First-principles data

PBEsol gives K2TeS2 (Cmc21) a unit cell volume of 558.1 Å³ and a number of formula units Z of 4.
r2SCAN+U predicts that NiO2 (Fd-3m) has a cell volume (Z = 16) of 480.5 Å³.
r²SCAN gives CaMg3GeN4 (I41/a) a volume of the conventional unit cell of 1826 Å³ and a number of formula units Z of 16.
r²SCAN gives double perovskite Ba$_{2}$MgWO$_{6}$ a unit cell volume of 534.0 Å³ and a number of formula units Z of 4.
PET-MAD-S 1.6 (machine-learned potential) predicts that Ge$_{2}$Sn$_{4}$S$_{4}$TeSe (Cm) has a volume of the unit cell (Z = 4) of 1257 Å³ and a volume per atom of 26.18 Å³.
PBEsol gives SnGeCS (R3m) a conventional cell volume (hexagonal axes, Z = 3) of 228.8 Å³.
PET-OMat-S (machine-learned potential) predicts that SrInAs (P3m1) has a unit cell volume of 92.46 Å³ and a number of atoms in the cell of 3.
r²SCAN predicts that YRu2Ga2C (P4/mmm) has a unit cell volume of 91.41 Å³ and a number of atoms in the cell of 6.
r2SCAN+rVV10 predicts that AgCd$_{4}$ (P$\bar{3}$m1) has a volume of the unit cell (Z = 1) of 100.2 Å³.
PBEsol gives Na$_{2}$AgBi$_{3}$ZrS$_{8}$ (C2/m) a unit cell volume (30 atoms) of 704.7 Å³.
PBEsol predicts that CdHg$_{3}$Zn$_{4}$S$_{8}$ (P3m1) has a conventional cell volume of 353.0 Å³ and a number of formula units Z of 1.
BEEF-vdW gives fluorite ZrO$_{2}$ a conventional cell volume (Z = 4) of 135.1 Å³.
r²SCAN gives Ta$_{7}$C (C2/m) a conventional cell volume of 1587 Å³, a number of atoms in the cell of 96 and a volume per atom of 16.53 Å³.
r²SCAN gives SrRh$_{3}$Ga$_{2}$ (P6/mmm) a cell volume of 105.9 Å³, a number of formula units Z of 1 and a volume per atom of 17.65 Å³.
WC predicts that Mg$_{2}$Pd$_{3}$Si (R$\bar{3}$m) has a unit cell volume (hexagonal axes) of 286.6 Å³ and a number of formula units Z of 3.
r²SCAN gives KLi$_{5}$Nb$_{6}$O$_{12}$ (P$\bar{6}$m2) a volume of the unit cell (Z = 2) of 481.0 Å³ and a volume per atom of 10.02 Å³.
r2SCAN+rVV10 predicts that La$_{3}$YIn$_{4}$Bi$_{4}$Sb$_{4}$ (Pm) has a volume of the conventional unit cell (Z = 1) of 477.3 Å³ and a volume per atom of 29.83 Å³.
rev-vdW-DF2 predicts that TaBSe (R$\bar{3}$m) has a unit cell volume (hexagonal axes, Z = 6) of 270.2 Å³.
r²SCAN predicts that Ti$_{2}$VB$_{4}$C (R$\bar{3}$m) has a unit cell volume (hexagonal axes) of 207.4 Å³ and a number of formula units Z of 3.
r²SCAN gives PdAgAuSn$_{2}$ (P4/nmm) a cell volume V (Z = 2) of 201.8 Å³ and a volume per atom of 20.18 Å³.
r²SCAN gives Ba$_{2}$Tb$_{2}$Cu$_{2}$Ti$_{2}$O$_{11}$ (P4/mmm) a unit cell volume of 235.4 Å³, a number of atoms in the cell of 19 and a volume per atom of 12.39 Å³.
r2SCANh predicts that Sc2Ti2O7 (C2/m) has a conventional cell volume (Z = 2) of 286.0 Å³.
SevenNet-l3i5 (machine-learned potential) predicts that LaAu$_{2}$AlO$_{4}$ (C2/m) has a unit cell volume (16 atoms) of 243.9 Å³.
PBE predicts that VMoGeSi$_{3}$ (Amm2) has a volume of the unit cell (12 atoms) of 165.1 Å³ and a volume per atom of 13.76 Å³.